DFT (r2SCAN) predicts that tetragonal Fr₂MgF₄ (space group I4/mmm, tetragonal) has a bulk over shear modulus of 1.84, a longitudinal sound speed of 2.92 km/s, a transverse sound speed of 1.64 km/s, a mean sound speed of 1.82 km/s, a Debye temperature of 202 K and a minimum lattice thermal conductivity of 0.48 W/(m K).

r2SCAN+rVV10 gives cubic Cd₇SiAs₆ (space group P2₁3, cubic) a volume of 24.3 Å³/atom.

DFT (r2SCAN) gives rhombohedral Ca₂Mg₂Al₁₅ (space group R3̄m, rhombohedral) an electrons per atom (filled shells, Al 3p) of 2.3 and a band centre from the Fermi level (filled shells, Al 3p) of -3.85 eV.

hybrid DFT (HSE06) predicts that a nickel atom occupying a zinc lattice site (NiZn) (site 1 of 3) in orthorhombic Sr₂Pt₃Zn₄In (space group C222, orthorhombic) (1 out of 12) has a density of states within about 0.4 eV of the Fermi level of 0.334 states/eV per atom.

r2SCAN+rVV10 predicts that triclinic C₉H₁₂BrNO₃S (space group P1̄, triclinic) has a formation energy of -0.21 eV/atom.

r2SCAN+U+rVV10 gives Sr2MnSnCl8 (space group P2/m) a distance to the next valence band of its spin of 0.31 eV.

DFT (r2SCAN) gives cubic AlV₄Se₈ (space group F4̄3m, cubic) a bulk over shear modulus of 1.65, a longitudinal sound speed of 4.77 km/s, a transverse sound speed of 2.76 km/s, a mean sound speed of 3.06 km/s, a Debye temperature of 334 K and a minimum lattice thermal conductivity of 0.77 W/(m K).

r2SCAN with HSE06 band edges predicts that a lanthanum monovacancy (VLa) in scheelite lanthanum niobate (remark: further charges may be stable) has a zero phonon line (electron capture at charge -2) of 4.27 eV, a relaxation energy (electron capture at charge -2) of 1.11 eV, a mean phonon energy (electron capture at charge -2) of 58 meV, a lower bound on the Huang Rhys factor (electron capture at charge -2) of 19.1, a classical barrier to nonradiative capture (electron capture at charge -2) of 2.26 eV and an emission peak if radiative (electron capture at charge -2) of 3.17 eV.

DFT (r2SCAN) predicts that trigonal SmH₃ (samarium trihydride) (space group P3̄c1, trigonal) has a formation energy of -0.69 eV/atom.

r2SCAN+rVV10 and r2SCAN predicts that rhombohedral InAlSb₂ (space group R3m, rhombohedral) has a hole Frohlich coupling of 0.128, a hole polaron binding of 3.4 meV, a hole polaron mass of 0.28 m_e and a mean longitudinal polar phonon of 27 meV.

LDA+U gives monoclinic GdCoC₂ (space group Cc, monoclinic) a density of states within about 0.2 eV of the Fermi level of 0.309 states/eV per atom, a spin polarisation near the Fermi level of 11.85 % and a largest spin moment on one atom of 6.963 μB.

DFT (r2SCAN) gives Co8Si (space group I4/mmm) a largest atomic moment of 1.85 μB, a magnetisation of 1.65 T, a size of the spin polarisation at Fermi level of 50 % and a lead of parallel spins over the best other order of 130 meV per magnetic atom.

DFT (r2SCAN) predicts that La6CoRhIr2 (space group R3) has a mean Bader charge (La) of 1.15 e, a mean Bader charge (Co) of -1.40 e, a mean Bader charge (Rh) of -1.61 e and a mean Bader charge (Ir) of -1.93 e.

r2SCAN+D3(BJ)-ATM predicts that orthorhombic Na₃Li₃TePo₂ (space group Imm2, orthorhombic) (remark: doubtful: it includes the strain energy of another functional's geometry) has an energy of mixing from Na6TePo2 and Li6TePo2 in the Immm structure of 42.89 meV/atom.

r2SCAN+rVV10 predicts that tetragonal Ag₂GaSnSe₄ (space group I4̄, tetragonal) has a formation energy of -0.33 eV/atom.

r2SCAN+rVV10 shifted to the HSE06 gap predicts that RbTl3In2Br6 (space group C2/m) has a calculated onset above band gap of 0.06 eV, an onset of direct absorption at 10 per μm of 3.33 eV, a direct absorption at 589 nm of 0.00 per μm and an efficiency of an ideal solar cell 0.5 μm thick by direct absorption of 8.7 %.

r2SCAN+U gives rhombohedral MgNiCo₃O₈ (space group R3̄m, rhombohedral) (temp. 600 K) a frequency below which heat is carried in 100 nm grains (50%) of 116 cm-1 and a frequency below which heat is carried in 100 nm grains (90%) of 294 cm-1.

DFT (PBEsol) gives Mg5Se2Te3 (space group R3m) a bulk modulus of 40 GPa.

r2SCAN+D3(BJ) gives Ge2STe3 (space group Cm) a lattice constant a of 11.57 Å, a lattice constant b of 6.392 Å, a lattice constant c of 6.647 Å, a density of 4.596 g/cm³, a mean distance to the nearest neighbour of 2.424 Å and a β of the conventional cell of 124.6 °.

DFT (r2SCAN) predicts that hexagonal La₂IrAl₃ (space group P6₃/mmc, hexagonal) has a mean interband ε2 from 800 to 2500 nm of 26.

hybrid DFT (HSE06) gives orthorhombic Sr₄MnTaO₈ (space group Cmmm, orthorhombic) a calculated least direct gap of 2.94 eV and a calculated band gap with spin-orbit coupling of 2.53 eV.

DFT (r2SCAN) gives NiCu6Zn5 (space group Immm) a unscreened plasma energy of free electrons of 7.27 eV, a least unscreened plasma energy over polarisations of 6.64 eV, a lowest plasmon of 12.31 eV, a plasmonic quality −ε1/ε2 at 633 nm of 1.7, a sunlight absorbed by an opaque piece of 22 % and a daylight through a 10 nm film of 38 %.

DFT (r2SCAN) predicts that NaCoTiSe3 (space group P21/m) has an electron density of states mass of 1.3 m_e, an effective density of conduction states at 300 K of 3.8e+19 per cm³, a distance to the next conduction band of its spin of 0.05 eV, a hole mass of 1.9 m_e, a hole density of states mass of 3.1 m_e and an effective density of valence states at 300 K of 1.4e+20 per cm³.

hybrid DFT (HSE06) predicts that the sulfur-copper pair (S(O)–Cuᵢ) in α-quartz silica (space group P3₂21, trigonal) (remark: S_O–Cu_i(+2) is lower with its parts further apart; shallow levels aren't counted) has a highest stable charge of 2 e.